r²SCAN run on Zr6AuBi (space group Pm-3, no. 200), (110) surface, outermost layer 2 Zr, subsurface 2 Zr and 2 Zr finished: work function = 3.36 eV
HSE06 run on CoNi2RhAl4 (space group Pmmm, no. 47) finished: elastic Debye temperature = 541.1 K
r²SCAN run on KRhHF6 (space group P1) finished: mean Bader basin volume (K) = 19.2 Å³, mean Bader basin volume (Rh) = 10.7 Å³, mean Bader basin volume (H) = 0.8 Å³, mean Bader basin volume (F) = 15.2 Å³
HSEsol run on CsLiSO4 (space group Pnma) finished: formation energy = -2.06 eV/atom
r²SCAN run on SmMoO4Br (space group P-1, no. 2) finished: elastic constant (C11) = 117 GPa, elastic constant (C12) = 27.7 GPa, elastic constant (C13) = 47.0 GPa, elastic constant (C22) = 137 GPa, elastic constant (C23) = 24.2 GPa, elastic constant (C33) = 116 GPa
r2SCAN+U run on K2CuSi4O10 (space group P21/m, no. 11) finished: net magnetic moment = 0.00 μB/atom
LDA run on CaAgBi2 (space group P4/nmm) finished: bulk modulus = 57 GPa
HSE06 run on Cr (space group Im-3m) finished: spin moment of Cr = 3.24 μB; vs experiment: ordered moment 0.4 μB (bcc, for Cr, approximate)
r²SCAN run on Nb4O5 (space group P42/nmc, no. 137) finished: compliances at 0 K (S11 + S12) = 2.43 1/TPa, compliances at 0 K (S13) = -1.02 1/TPa, compliances at 0 K (S33) = 3.34 1/TPa
r²SCAN run on NiCm6Si2S14 (space group P3, no. 143) finished: distance to the next valence band of its spin = 0.00 eV
r²SCAN run on Sr2YPd4Ge3 (space group P-4m2, no. 115) finished: states at the Fermi level per eV per atom of its element (Sr 4d) = 0.39, states at the Fermi level per eV per atom of its element (Y 4d) = 0.53, states at the Fermi level per eV per atom of its element (Pd 4d) = 0.24, states at the Fermi level per eV per atom of its element (Ge 4s) = 0.045, states at the Fermi level per eV per atom of its element (Ge 4p) = 0.50
r²SCAN run on α-cristobalite GaPO4 finished: elastic constant (C44) = 42.7 GPa, elastic constant (C55) = 45.1 GPa, elastic constant (C66) = 23.2 GPa
HSE06 run on LiIn2SbTe2 (space group I-4m2, no. 119), (110)-plane biaxial strain: +0.75% finished: lowest optical phonon at the zone centre (negative if imaginary) = 41.53 cm⁻¹
r²SCAN run on La3Co2 (space group R-3c, no. 167) finished: plasma frequency = 2.51 eV, rms Fermi velocity = 3.29 ×10⁵ m/s, resistivity times mean free path = 28.2 ×10⁻¹⁶ Ω m², lowest plasma frequency = 2.43 eV, highest plasma frequency = 2.66 eV, resistivity times mean free path along best axis = 24.8 ×10⁻¹⁶ Ω m²
r2SCAN+rVV10 run on glassy Si11C89 (ρ = 3.115 g/cm³) (remark: a learned potential made the glass; this method failed its lab check; its conductivities tend to be low) finished: Allen-Feldman thermal conductivity (100 K) = 0.419 W/(m K), Allen-Feldman thermal conductivity (150 K) = 0.770 W/(m K), Allen-Feldman thermal conductivity (200 K) = 1.11 W/(m K), Allen-Feldman thermal conductivity (250 K) = 1.42 W/(m K), Allen-Feldman thermal conductivity (400 K) = 2.05 W/(m K), Allen-Feldman thermal conductivity (500 K) = 2.30 W/(m K)
r2SCAN+rVV10 run on Ba3YTe4 (space group Cmmm) finished: computed band gap = 0.00 eV
r2SCAN+U run on Fe4O5F3 (space group P1, no. 1) finished: elastic constant (C45) = -1.2 GPa, elastic constant (C46) = -3.6 GPa, elastic constant (C56) = -1.3 GPa
HSE12s+SOC run on NbCoGe (space group P63mc, no. 186) finished: density of states within about 0.2 eV of the Fermi level = 0.223 states/eV per atom
r²SCAN run on HfGe2 (space group P6222, no. 180) finished: computed band gap with spin-orbit coupling = 0.00 eV; vs experiment: HfGe2 (Cmcm): band gap 0 eV (a metal, no gap)
r²SCAN run on FeB2 (space group Pnma, no. 62) finished: electron Frohlich coupling = 0.182, electron polaron binding = 14 meV, electron polaron mass = 1.0 m_e, hole Frohlich coupling = 0.171, hole polaron binding = 13 meV, hole polaron mass = 0.91 m_e
r²SCAN run on La4CuSb4 (space group P-43m, no. 215), elements: metals (remark: another defect is cheaper) finished: energy of the cheapest swap of two unlike atoms = 5.53 eV
r²SCAN run on FeSbS (space group Pbca, no. 61) finished: energy above hull = 127 meV/atom, cohesive energy = 3.63 eV/atom, density = 7.12 g/cm³, formation energy with spin-orbit coupling = -0.238 eV/atom; vs experiment: FeSbS (gudmundite, P21/c): density 6.91 g/cm³
r2SCAN+U run on CuSn(BO3)2 (space group P-1, no. 2) finished: Neel temperature = 4.3 K, mean field temperature = 6.0 K, Curie Weiss temperature = -0.28 K, magnon bandwidth = 4.6 meV, fastest magnon speed = 1.6 km/s, slowest magnon speed = 0.46 km/s
RS-DDH run on ordered Mg0.75Cd0.25O (space group Imm2, no. 44), cell parameters taken from Mg3ZnO4 finished: computed smallest direct gap = 4.967 eV
r2SCAN+rVV10 run on CaMnC (space group P4/nmm, no. 129) finished: elastic constant (C11) = 189 GPa, elastic constant (C12) = 57.7 GPa, elastic constant (C13) = 20.4 GPa, elastic constant (C33) = 108 GPa, elastic constant (C44) = 20.1 GPa, elastic constant (C66) = 104 GPa
r2SCAN+rVV10 run on ThSbSe (space group P4/nmm, no. 129) finished: band centre from the Fermi level (filled shells, Sb 5p) = -3.74 eV, electrons per atom (filled shells, Se 4p) = 4.4, band centre from the Fermi level (filled shells, Se 4p) = -4.60 eV
r2SCAN+rVV10 run on In(NH3)2F3 (space group C2/m) finished: electron mass (at 3° from the normal to the bc plane) = 0.42 m_e, electron mass (across that direction) = 0.54 m_e
r²SCAN run on ordered YAs0.5P0.5 (space group R-3m, no. 166) finished: volume = 23.8 Å³/atom
HSE06 + SOC run on C4H12N12Na2O6 (space group C2/m, no. 12), conduction electrons (remark: The electrons are so heavy that they may hop rather than move in bands, which the calculation assumes) finished: Seebeck coefficient at 600 K (doping 1e+18 per cm³) = -755 μV/K, Seebeck coefficient at 600 K (doping 1e+19 per cm³) = -557 μV/K, Seebeck coefficient at 600 K (doping 1e+20 per cm³) = -357 μV/K, Seebeck coefficient at 600 K (doping 1e+21 per cm³) = -144 μV/K
r²SCAN run on Sr2Co2P2N (space group C2/m) finished: quadrupole coupling size (Co) = 41.8 MHz, highest NQR line (Co) = 8.56 MHz, field gradient Vzz (P) = -1.50 ×10²¹ V/m², field gradient's asymmetry (P) = 0.88, field gradient Vzz (N) = 0.80 ×10²¹ V/m², field gradient's asymmetry (N) = 0.95
r2SCAN with HSE06 band edges run on BeCdSi2P4 (space group I-4, no. 82), As on the Si site, 2d site at (0, 0.5, 0.75), at the chemical potential limit giving the lowest defect formation energy finished: formation energy with Fermi level at valence band top (charge +1) = -0.01 eV, formation energy with Fermi level at valence band top (charge 0) = 1.55 eV, formation energy with Fermi level at valence band top (charge -1) = 3.41 eV, formation energy with Fermi level at valence band top (charge -2) = 6.06 eV
Boltzmann equation in r2SCAN+rVV10 run on MgSb2 (space group I4122, no. 98), temperature: 300 finished: mean lattice thermal conductivity at 300 K by the Boltzmann equation in r2SCAN = 3.44 W/(m K), lattice thermal conductivity in its worst direction at 300 K by the Boltzmann equation in r2SCAN = 3.05 W/(m K), ratio of the best direction's lattice thermal conductivity to the worst's at 300 K by the Boltzmann equation in r2SCAN = 1.39, mean width of the phonons, as a share of their frequency, at 300 K by the Boltzmann equation in r2SCAN = 1.12 %, share of the lattice thermal conductivity that is tunnelling between modes at 300 K by the Boltzmann equation in r2SCAN = 1.46 %